{"compound": "In2 N1 O1 Ti4", "space_group": "P3̄m1, No. 164", "method": "PBEsol", "cell volume (Z = 1) [Å³]": 112.0}
{"compound": "WCrGa₈ intermetallic", "space_group": "C2/m, No. 12", "method": "PBE", "cell volume [Å³]": 317.3, "number of formula units Z": 2, "volume per atom [Å³]": 15.87}
{"compound": "BaLa2SnO6", "space_group": "R3", "method": "PBEsol+D3(BJ)", "cell volume (hexagonal axes, Z = 3) [Å³]": 493.2}
{"compound": "Ge2 N8 Si3 Sn1", "space_group": "R3̄m, No. 166", "method": "r2SCAN", "cell volume (hexagonal axes, 42 atoms) [Å³]": 402.8}
{"compound": "Hg", "space_group": "P6₃/mmc, No. 194", "method": "r2SCAN", "cell volume [Å³]": 56.14, "number of atoms in the cell": 2}
{"compound": "LiPt intermetallic", "space_group": "Pm3̄m, No. 221", "method": "r2SCAN+rVV10", "cell volume (Z = 1) [Å³]": 24.62}
{"compound": "ScRuGa intermetallic", "space_group": "Imma, No. 74", "method": "r2SCAN", "cell volume [Å³]": 196.6, "number of atoms in the cell": 12, "volume per atom [Å³]": 16.38}
{"compound": "Mo₂Ga₅ intermetallic", "space_group": "P4/mbm, No. 127", "method": "SevenNet-0 (machine-learned potential)", "cell volume [Å³]": 232.8, "number of formula units Z": 2, "volume per atom [Å³]": 16.63}
{"compound": "TaWRu₂Co₂ intermetallic", "space_group": "Imm2, No. 44", "method": "PET-OMat-S (machine-learned potential)", "cell volume (Z = 2) [Å³]": 165.8}
{"compound": "zinc beryllium oxide Zn₂BeO₃", "space_group": "Imm2, No. 44", "method": "r2SCAN+rVV10", "cell volume [Å³]": 117.8, "number of formula units Z": 2}
{"compound": "manganese fluoride MnF₃", "space_group": "C2/c, No. 15", "method": "HSE06+D3", "cell volume [Å³]": 200.8, "number of formula units Z": 4}
{"compound": "PdAu intermetallic", "space_group": "P4/nmm, No. 129", "method": "EAM (force field)", "cell volume (4 atoms) [Å³]": 63.42}
{"compound": "H3 Nb2 Se6 Ta1", "space_group": "Cm, No. 8", "method": "r2SCAN+D3(BJ)", "cell volume (Z = 2) [Å³]": 403.3}
{"compound": "LaPt₅ intermetallic", "space_group": "Cmmm, No. 65", "method": "SevenNet-l3i5 (machine-learned potential)", "cell volume [Å³]": 229.4, "number of atoms in the cell": 12}
{"compound": "potassium selenide K₂Se₃", "space_group": "Cmc2₁, No. 36", "method": "r2SCAN", "cell volume (20 atoms) [Å³]": 619.2, "volume per atom [Å³]": 30.96}
{"compound": "bismuth oxide BiO₂", "space_group": "I4₁/amd, No. 141", "method": "MACE-MPA-0 (machine-learned potential)", "cell volume (12 atoms) [Å³]": 215.9}